Calculated properties

formula  symmetry  method  remark  result
Y2Sc3Se6  C2/m  r2SCAN  -  elastic stiffness C46 18.9 GPa
KAu(NO3)4  P21/c  r2SCAN  -  elastic stiffness C11 20.5 GPa; elastic stiffness C12 11.7 GPa; elastic stiffness C13 6.0 GPa; elastic stiffness C22 17.0 GPa; elastic stiffness C23 7.5 GPa; elastic stiffness C33 16.0 GPa
CuCr4TiSe8  F-43m  r2SCAN+U and HSE06  -  elastic stiffness C11 107 GPa; elastic stiffness C12 60.4 GPa; elastic stiffness C44 33.0 GPa
MnGaRhO6  P42nm  r2SCAN+U  -  elastic stiffness C11 279 GPa; elastic stiffness C12 211 GPa; elastic stiffness C13 157 GPa; elastic stiffness C33 482 GPa; elastic stiffness C44 126 GPa; elastic stiffness C66 208 GPa
NbVRu  P4/nmm  r2SCAN  -  elastic stiffness C11 374 GPa; elastic stiffness C12 132 GPa; elastic stiffness C13 180 GPa; elastic stiffness C33 296 GPa; elastic stiffness C44 43.2 GPa; elastic stiffness C66 32.7 GPa
La3Ru8B6  Fmmm  r2SCAN  -  elastic stiffness C44 70.2 GPa; elastic stiffness C55 73.3 GPa; elastic stiffness C66 67.1 GPa
CuIn2Te4  C2/m  r2SCAN+rVV10  -  elastic stiffness C44 17.6 GPa; elastic stiffness C55 17.6 GPa; elastic stiffness C66 9.9 GPa; elastic stiffness C15 -14.0 GPa; elastic stiffness C25 -2.6 GPa; elastic stiffness C35 -18.9 GPa
Sc4AuZn3  P4/mmm  r2SCAN  -  elastic stiffness C11 126 GPa; elastic stiffness C12 74.7 GPa; elastic stiffness C13 68.7 GPa; elastic stiffness C33 127 GPa; elastic stiffness C44 70.3 GPa; elastic stiffness C66 71.9 GPa
La2Pd4CuZn3  P-4m2  r2SCAN  -  elastic stiffness C11 124 GPa; elastic stiffness C12 81.1 GPa; elastic stiffness C13 96.2 GPa; elastic stiffness C33 132 GPa; elastic stiffness C44 22.7 GPa; elastic stiffness C66 22.4 GPa
Sc11Sb3O24  P1  r2SCAN  -  elastic stiffness C24 -2.8 GPa; elastic stiffness C25 -6.0 GPa; elastic stiffness C26 10.2 GPa; elastic stiffness C34 -4.6 GPa; elastic stiffness C35 17.8 GPa; elastic stiffness C36 -11.9 GPa
Pd4Pt4Bi  I4/mmm  r2SCAN  -  elastic stiffness C11 255 GPa; elastic stiffness C12 146 GPa; elastic stiffness C13 180 GPa; elastic stiffness C33 240 GPa; elastic stiffness C44 69.5 GPa; elastic stiffness C66 28.2 GPa
La2Zn5Al3  P-4m2  r2SCAN  -  elastic stiffness C11 136 GPa; elastic stiffness C12 34.0 GPa; elastic stiffness C13 58.2 GPa; elastic stiffness C33 111 GPa; elastic stiffness C44 55.2 GPa; elastic stiffness C66 40.2 GPa
SrAgSn2  Cmcm  r2SCAN  elastically unstable  elastic stiffness C44 -17.5 GPa; elastic stiffness C55 38.7 GPa; elastic stiffness C66 20.3 GPa
ScZnSn  P63/mmc  r2SCAN  -  elastic stiffness C11 156 GPa; elastic stiffness C12 58.2 GPa; elastic stiffness C13 50.2 GPa; elastic stiffness C33 78.1 GPa; elastic stiffness C44 54.7 GPa
ErZnGa  P63mc  r2SCAN  -  elastic stiffness C11 178 GPa; elastic stiffness C12 52.1 GPa; elastic stiffness C13 43.7 GPa; elastic stiffness C33 136 GPa; elastic stiffness C44 81.4 GPa
CsPaH2Cl8  P-1  r2SCAN+rVV10  -  elastic stiffness C44 5.5 GPa; elastic stiffness C55 8.5 GPa; elastic stiffness C66 6.1 GPa; elastic stiffness C14 -0.5 GPa; elastic stiffness C15 -0.6 GPa; elastic stiffness C16 -1.3 GPa